{"formula": "Ce₂WMoN₆", "sg": "P2₁/c", "xc": "r2SCAN meta-GGA", "L*": 71, "a* coordinate in CIELAB color space": 0.00, "b*": 1, "chroma in the CIE L*a*b* colour space": 1}
{"formula": "Hg₅Se₄S", "sg": "R3m", "xc": "r²SCAN+rVV10", "magnetic moment [μB/atom]": 0.00}
{"formula": "Ti₄NiAg", "sg": "P4/mmm", "case": "using the Ti₄NiCu cell parameters", "xc": "PET-OMat-S (machine-learned potential)", "remark": "without LO-TO splitting", "highest phonon wavenumber at q = 0 (without LO–TO splitting) [cm-1]": 335}
{"formula": "Sc2NiAg", "sg": "P4/mmm", "xc": "r2SCAN meta-GGA", "magnetic moment [μB/atom]": 0.00}
{"formula": "Y₁₂Co₆Cu", "sg": "Im3̄", "xc": "r2SCAN meta-GGA", "K_0 [GPa]": 50}
{"formula": "La₂Ru₂Ga", "sg": "Cmce", "xc": "r2SCAN meta-GGA", "intensity reflection coefficient at 450 nm [%]": 55, "intensity reflection coefficient at 550 nm [%]": 55, "intensity reflection coefficient at 633 nm [%]": 57, "intensity reflection coefficient at 650 nm [%]": 58}
{"formula": "Zr₂WSe₇", "sg": "C2", "xc": "r²SCAN+rVV10", "cell volume per atom [A^3/atom]": 25.5}
{"formula": "Co2Ga2Sn", "sg": "P-3m1", "xc": "r2SCAN meta-GGA", "unscreened Drude plasma frequency ħω_p [eV]": 3.37, "energy of the lowest-lying plasmon [eV]": 15.97, "solar absorptance at zero transmittance [%]": 50, "daylight transmittance of a 10 nm film [%]": 32, "mean imaginary dielectric constant ε₂ due to interband transitions at wavelengths of 800 to 2500 nm": 28}
{"formula": "NiCoTe₂", "sg": "Ibam", "xc": "r²SCAN+rVV10", "remark": "metallic, and in good metals electrons carry most of the heat", "bulk/shear modulus ratio": 1.54, "longitudinal speed of sound [km/s]": 3.05, "speed of sound (transverse waves) [km/s]": 1.80, "mean acoustic wave velocity [km/s]": 1.99, "Debye temperature [K]": 213, "lower limit of lattice thermal conductivity [W m-1 K-1]": 0.48}
{"formula": "Cu₂GaCrO₄(101̄1) surface", "sg": "P3̄m1", "case": "outermost layer a half-occupied layer of O, subsurface a half-occupied layer of CuO, a half-occupied layer of Cr, a half-occupied layer of CuO, a half-occupied layer of O and Ga", "xc": "r²SCAN+U", "local moment on the chromium atoms nearest the surface [μ_B]": 2.38}
{"formula": "ScW₃B₄", "sg": "Pmm2", "xc": "r2SCAN meta-GGA", "mean imaginary dielectric constant ε₂ due to interband transitions at wavelengths of 800 to 2500 nm": 33}
{"formula": "Sr₂UNpO₆", "sg": "P2₁/c", "xc": "r²SCAN+U", "E_hull [meV/atom]": 10, "density ρ [g cm⁻³]": 7.75}
{"formula": "K5AgO2Se", "sg": "P4/mmm", "xc": "DFT (PBEsol)", "cell volume per atom [A^3/atom]": 27.8}
{"formula": "LaNiOs", "sg": "Imma", "xc": "r2SCAN meta-GGA", "imaginary dielectric function ε_2 (interband only) at 3 eV": 20, "imaginary dielectric function ε_2 (interband only) at 5 eV": 10}
{"formula": "TaNi₂Pt₈", "sg": "C2/m", "xc": "r2SCAN meta-GGA", "shortest Ni–Pt bond length [Å]": 2.64, "shortest Pt–Pt bond length [Å]": 2.70, "shortest Ta–Pt bond length [Å]": 2.73}
{"formula": "HfZrAu₆", "sg": "C2/m", "xc": "r2SCAN meta-GGA", "real part of the relative permittivity at 633 nm": -2.6, "Im(ε) at 633 nm": 13}
{"formula": "MnZr₄(PO₄)₆", "sg": "R3̄", "xc": "HSE06 hybrid DFT", "largest sphere-integrated Mn moment magnitude [μ_B]": 4.42}
{"formula": "NiAuBi", "sg": "F4̄3m", "xc": "r2SCAN meta-GGA", "shortest Ni–Au bond length [Å]": 2.68, "shortest Ni–Bi bond length [Å]": 2.68}
{"formula": "GdAl₂", "sg": "Fd3̄m", "experiment": "saturation moment per atom = 2.37 μB (MgCu2 type, single crystal, 4.2 K, induction magnetometry)", "xc": "AM05", "magnetic moment [μB/atom]": 2.45}
{"formula": "La₃Sn₇", "sg": "Cmmm", "xc": "PBEsol + spin-orbit coupling", "plasma frequency [eV]": 3.6, "square root of the mean-square Fermi velocity [×10⁶ m/s]": 0.46, "total density of states at E_F (spin up + spin down) [per eV per atom]": 0.63, "EPC constant λ": 0.63, "transport electron-phonon coupling constant": 0.65, "phonon energy at 50% of the integrated transport EPC strength λ_tr [meV]": 9.3}
{"formula": "Cu₂Sc₂O₅", "sg": "Pna2₁", "xc": "r2SCAN meta-GGA", "P_s [μC cm⁻²]": 0.0, "upper bound on the polarization switching barrier [meV/atom]": 10.9, "polar double-well depth (upper bound) [meV/atom]": 10.9, "energy difference ΔE (non-polar reference minus polar structure) [meV/atom]": 10.9}
{"formula": "HgMnBr₅", "sg": "P1̄", "xc": "r²SCAN+U+rVV10", "E_hull [meV/atom]": 82, "density ρ [g cm⁻³]": 5.34, "formation enthalpy with spin-orbit coupling [eV atom⁻¹]": -0.687}
{"formula": "Cs₂ReI₆", "sg": "Fm3̄m", "xc": "r²SCAN+rVV10 shifted to the HSE06 gap", "absorption coefficient at 589 nm from direct transitions [per μm]": 0.057, "photovoltaic efficiency limit of a 0.5 μm film from direct optical transitions [%]": 14.2}
{"formula": "TaVGe", "sg": "P6̄2m", "xc": "r2SCAN meta-GGA", "ΔH_f [eV atom⁻¹]": -0.43}
{"formula": "C₈H₁₂O₄", "sg": "P1̄", "case": "at 4 gigapascals", "xc": "DD-r²SCANH", "calculated band-gap energy [eV]": 6.88}
{"formula": "SrPt₄As₆", "sg": "C2/c", "xc": "HSE06 + spin-orbit coupling", "intrinsic S at T = 300 K along the principal axis with the smallest σ [μV/K]": 296, "intrinsic S at T = 600 K along the principal axis with the smallest σ [μV/K]": 153, "intrinsic S at T = 900 K along the principal axis with the smallest σ [μV/K]": 62}
{"formula": "PdAu4Ag4", "sg": "I4/mmm", "xc": "vdW-DF-cx", "remark": "doubtful: it includes the strain energy of another functional's geometry", "ΔH_f [eV atom⁻¹]": -0.08}
{"formula": "CuTa₂Te₄", "sg": "Pm", "xc": "r²SCAN, for the best-conducting or the mean polarisation", "remark": "above a zero of ε1 at 1.64 eV that is too damped to count", "energy ħω_pl of the lowest plasma resonance (highest-conductivity or mean polarisation) [eV]": 18.44}
{"formula": "Y₃Zn₇Ga₄", "sg": "C2/m", "xc": "r2SCAN meta-GGA", "elastic constant C46 [GPa]": -7.9}
{"formula": "C11H13NO3S", "sg": "P-1", "xc": "r²SCAN+rVV10 shifted to the HSE06 gap", "refractive index at 589 nm in a direction 29° from the b axis": 1.54, "refractive index at 589 nm in a direction 33° from the a axis": 1.84, "n (λ = 589 nm, E at 16° to c)": 1.93}
{"formula": "LiRuO₄", "sg": "Cmcm", "xc": "r2SCAN meta-GGA", "maximum ρλ over the transport axes [×10⁻¹⁶ Ω m²]": 71.0, "current spin polarization [%]": 100}
{"formula": "Hg-1212 (Hg-1212)", "xc": "r2SCAN meta-GGA", "energy separation to the next valence band of the same spin [eV]": 0.00}